Formula; Space group; Method; Result
orthorhombic dilithium chromate; Pmn2₁; DFT-r2SCAN; conventional cell volume (14 atoms) 175.3 Å³
Nb5Ge; Cmmm; DFT-PBEsol; "conventional cell volume 204.1 Å³; number of formula units Z 2"
In3AlO6; R-3; DFT-HSE06; "conventional cell volume (hexagonal axes) 706.2 Å³; number of formula units Z 6"
PbCl2-type calcium difluoride; -; WC; conventional cell volume (Z = 4) 144.9 Å³